Calculated properties

r2SCAN+rVV10 predicts that C10H16AgF6N4P (C2/c) has a unit cell volume of 1465 Å³, a number of formula units Z of 4 and a volume per atom of 9.640 Å³.
r²SCAN predicts that SrCoPdGe₂ (I4̄m2) has a unit cell volume (10 atoms) of 189.8 Å³.
r2SCAN+U+rVV10 predicts that RbTlNiCl6 (P312) has a volume of the unit cell (9 atoms) of 263.1 Å³.
MACE-MPA-0 (machine-learned potential) gives Pb₂SnZrS₂O₄ (I4/m) a unit cell volume of 350.6 Å³ and a number of atoms in the cell of 20.
r2SCAN+D3(BJ) predicts that SrTe₃ (P4̄2₁m) has a unit cell volume of 259.5 Å³ and a number of formula units Z of 2.
PBEsol gives HfSi₅C₆ (R3) a conventional cell volume (hexagonal axes) of 399.0 Å³, a number of atoms in the cell of 36 and a volume per atom of 11.08 Å³.
r²SCAN predicts that Sb₃O₄F (P2₁/c) has a unit-cell volume of 555.2 Å³ and a number of atoms in the cell of 32.
r²SCAN gives Ca₅Ni₂In (I4/mcm) a unit cell volume of 873.6 Å³ and a number of formula units Z of 4.